## 2D heterostructure In2Se3-tet/WTe2
r2SCAN+rVV10 with HSE06 band edges results
electron barrier from the lower sheet into the upper: -0.345 eV

## 2D heterostructure YOI/InSe
r2SCAN+rVV10 with HSE06 band edges results
electron barrier from the lower sheet into the upper: 1.65 eV

## 2D heterostructure PtSeTe/HfNBr
r2SCAN+rVV10 with HSE06 band edges results
electron barrier from the lower sheet into the upper: 0.363 eV

## 2D heterostructure HgI2/MoSSe
r2SCAN+rVV10 with HSE06 band edges results
electron barrier from the lower sheet into the upper: -0.226 eV

## CaI2 on MoS2
r2SCAN+rVV10 with HSE06 band edges results
electron barrier from the lower sheet into the upper: 1.73 eV

## 2D heterostructure PbBi2Te4/WSe2
r2SCAN+rVV10 with HSE06 band edges results
electron barrier from the lower sheet into the upper: -1.43 eV

## 2D heterostructure SnS2/WTeS
r2SCAN+rVV10 with HSE06 band edges results
electron barrier from the lower sheet into the upper: -0.502 eV

## PtSTe on ZrSeS
r2SCAN+rVV10 with HSE06 band edges results
remark: unreliable, as it has next to no gap
electron barrier from the lower sheet into the upper: 0.920 eV

## 2D heterostructure MgPSe3/InSe
r2SCAN+rVV10 with HSE06 band edges results
electron barrier from the lower sheet into the upper: 0.508 eV

## 2D heterostructure GeBi2Te4/GaS
r2SCAN+rVV10 with HSE06 band edges results
electron barrier from the lower sheet into the upper: -1.19 eV

## 2D heterostructure CdBr2/SbI3
r2SCAN+rVV10 with HSE06 band edges results
electron barrier from the lower sheet into the upper: 0.501 eV